First-principles data

| formula | symmetry | case | method | remark | result |
|---|---|---|---|---|---|
| ordered CuAlSe0.5S1.5 | C2 | aluminum-site magnesium | r2SCAN with HSE06 band edges | - | (0/−) CTL above the VBM 0.09 eV; (0/−) CTL below the CBM 2.76 eV |
| cubic SnO2 | Pa-3 | tin interstitial | r2SCAN with HSE06 band edges | - | (3+/2+) CTL above the VBM 1.99 eV; (3+/2+) CTL below the CBM 0.58 eV; (2+/+) CTL above the VBM 2.54 eV; (2+/+) CTL below the CBM 0.02 eV; (+/0) CTL above the VBM 2.56 eV; (+/0) CTL below the CBM 0.01 eV |
| litharge (PbO) | - | lead-site terbium | r2SCAN+rVV10 with HSE06 band edges | further charges may be stable; 4f levels left out | (+/0) CTL above the VBM 1.83 eV; (+/0) CTL below the CBM 0.06 eV |
| Mg2SnGeP4 | I-4 | Sb on Sn's site | hybrid DFT (HSE06) | - | (+/0) CTL above the VBM 1.71 eV; (+/0) CTL below the CBM 0.57 eV; (0/−) CTL above the VBM 1.95 eV; (0/−) CTL below the CBM 0.33 eV |